With r²SCAN, we obtain for a neutral vacant Zn site in Zn3WN4 (Pmn21, orthorhombic) (remark: unsure) a total magnetic moment change ΔM upon vacancy formation of 0.00 μ_B.
Calculations on n-type conduction in Sr4ZrN4 (P-1, triclinic) with HSE06+SOC yield a largest ratio of power factor to scattering time at 300 K of 2.5 ×10¹⁰ W/(m K² s), a largest ratio of power factor to scattering time at 600 K of 7.0 ×10¹⁰ W/(m K² s) and a largest ratio of power factor to scattering time at 900 K of 12 ×10¹⁰ W/(m K² s).
Calculations on a LaPb3(111) contact on Ag2SiS3(10-1) with r2SCAN+rVV10 with HSE06 band edges (remark: this method failed a lab check: a barrier's change between two metals on one substrate) yield an Ec − EF at the interface of 0.22 eV and an EF − Ev at the interface of 2.29 eV.
With HSE06, we obtain for the H–H complex (H_i–H_i) in bixbyite scandium oxide a transition level ε(2+/0) measured from the VBM of 3.45 eV, a transition level ε(2+/0) measured down from the CBM of 2.25 eV, a transition level ε(0/2−) measured from the VBM of 4.09 eV and a transition level ε(0/2−) measured down from the CBM of 1.61 eV.
With r2SCAN+rVV10 with HSE06 band edges, we obtain for a Sm(0001) contact on BaS(100) (remark: this method failed a lab check: a barrier's change between two metals on one substrate; 4f levels left out) an Ec − EF at the interface of 0.195 eV and an EF − Ev at the interface of 2.87 eV.
With r²SCAN, we obtain for LuOsPO (P4/nmm, tetragonal) a D(EF) with spin-orbit interaction of 0.20 per eV per atom and a SOC-corrected cohesive energy of 6.53 eV atom⁻¹.
With r2SCAN with HSE06 band edges, we obtain for substitutional O on the As site in AgAl3As2Se2 (P-4m2, tetragonal) a full width at half maximum of the emission band at 300 K for hole capture at charge 0 of 0.40 eV.
Calculations on LiGdSeS (R3m, rhombohedral) with r²SCAN yield an energy separation to the next valence band of the same spin of 0.00 eV.
Calculations on SrMg4Ir (Pmma) with r²SCAN yield a ρλ along the worst axis of 39.0 ×10⁻¹⁶ Ω m².
Calculations on Pt8Zn2Ga (C2/m, monoclinic) with r²SCAN yield an average Pt Bader charge of -0.31 e, an average Zn Bader charge of 0.74 e and an average Ga Bader charge of 0.97 e.
Calculations on Sr3Mg2Cu2P4 (P-3m1, trigonal) with r²SCAN yield an rms atomic displacement of strontium per Cartesian direction at 0 K of 0.042 angstrom, an rms atomic displacement of magnesium per Cartesian direction at 0 K of 0.055 angstrom, an rms atomic displacement of copper per Cartesian direction at 0 K of 0.047 angstrom and an rms atomic displacement of phosphorus per Cartesian direction at 0 K of 0.051 angstrom.
Calculations on Ca2AgAu3Ga4 (P-4m2, tetragonal) with r²SCAN yield an unscreened free-carrier plasma energy ħω_p of 5.42 eV, a minimum Drude plasma frequency over polarization directions of 3.57 eV, a lowest plasmon frequency of 11.32 eV, a −ε1/ε2 at 633 nm of 0.68, a solar absorptance αs (opaque) of 28 % and a luminous transmittance of a 10 nm thick film of 29 %.
With r2SCAN+SOC, we obtain for n-type conduction in Ba(H2PO2)2 (barium hypophosphite) (Ccce, orthorhombic) a largest ratio of power factor to scattering time at 300 K of 3.6 ×10¹⁰ W/(m K² s), a largest ratio of power factor to scattering time at 600 K of 9.7 ×10¹⁰ W/(m K² s) and a largest ratio of power factor to scattering time at 900 K of 17 ×10¹⁰ W/(m K² s).
With r²SCAN, we obtain for Co2Pd (I4/mmm, tetragonal) a cobalt 3d density of states at the Fermi energy per eV per cobalt atom of 0.67 and a palladium 4d density of states at the Fermi energy per eV per palladium atom of 0.36.
Calculations on NaCaMnO4 (Cmcm) with r2SCAN+U yield a principal EFG component Vzz at the Na site of -1.34 ×10²¹ V/m², an EFG asymmetry parameter η at the Na site of 0.53, an absolute value of the nuclear quadrupole coupling constant of sodium of 3.38 MHz, a highest-frequency Na NQR line of 1.77 MHz, a principal EFG component Vzz at the Ca site of 1.41 ×10²¹ V/m² and an EFG asymmetry parameter η at the Ca site of 0.08.
With r2SCAN+rVV10, we obtain for Ba2Ag2S3 (C2/m, monoclinic) a bulk modulus B0 of 54 GPa.